Calculated properties

Mo1 N6 Nb2 Zr3 in P3m1, #156
functional: DFT-PBEsol
formation energy: -1.38 eV per atom